Computed values

BaCa<sub>5</sub> (space group C2/m) | MACE-MPA-0 (machine-learned potential) | unit cell volume: 545.4 Å³ | number of atoms in the cell: 12 | volume per atom: 45.45 Å³
C14 Laves phase TiFe2 (space group P63/mmc) | DFT-PBEsol | conventional cell volume (12 atoms): 142.4 Å³ | volume per atom: 11.87 Å³
YAl<sub>3</sub>S<sub>6</sub> (space group Pbca) | r²SCAN+rVV10 | cell volume V (Z = 8): 1613 Å³
KLi<sub>2</sub>AuO<sub>2</sub> (space group Ama2) | vdW-DF-C09 | unit cell volume: 354.1 Å³ | number of formula units Z: 4 | volume per atom: 14.75 Å³
Ti2PdZn (space group P4/mmm) | DFT-PBE | volume of the conventional unit cell (Z = 1): 63.02 Å³
HfZr<sub>2</sub>S<sub>6</sub> (space group P-31m) | PET-OMat-S+D3(BJ) (machine-learned potential) | cell volume V (9 atoms): 195.4 Å³
indium phosphide (space group P6<sub>3</sub>/mmc) | DFT-r2SCAN | unit-cell volume: 84.30 Å³ | number of formula units Z: 2 | volume per atom: 21.08 Å³
Co<sub>4</sub>AlSi (space group P-6m2) | SevenNet-0 (machine-learned potential) | volume of the conventional unit cell: 66.22 Å³ | number of atoms in the cell: 6
Ta<sub>8</sub>Cu (space group I4/mmm) | optPBE-vdW | cell volume: 320.1 Å³ | number of atoms in the cell: 18
Na<sub>2</sub>Sn<sub>3</sub>O<sub>7</sub> (space group P-1) | r²SCAN+rVV10 | unit cell volume: 333.1 Å³ | number of atoms in the cell: 24
BaGa<sub>2</sub>TiO<sub>6</sub> (space group P1) | DFT-r2SCAN | volume of the unit cell (10 atoms): 145.4 Å³ | volume per atom: 14.54 Å³
NaScW<sub>2</sub>O<sub>8</sub> (space group I-4) | PET-OMAD-S (machine-learned potential) | conventional cell volume: 277.5 Å³ | number of atoms in the cell: 24
K3CuTe2 (space group R-3c) | DFT-HSE06 | volume of the conventional unit cell (hexagonal axes): 1491 Å³ | number of formula units Z: 6
RuCo<sub>2</sub>AlC (space group P4/mmm) | DFT-PBEsol | volume of the unit cell: 54.28 Å³ | number of atoms in the cell: 5 | volume per atom: 10.86 Å³
Na<sub>2</sub>Sn<sub>2</sub>(SO<sub>4</sub>)<sub>3</sub> (space group I2<sub>1</sub>3) | DFT-PBEsol | cell volume V (Z = 4): 1081 Å³ | volume per atom: 14.22 Å³
NiLi (space group Pm-3m) | DFT (LDA) | cell volume (2 atoms): 20.16 Å³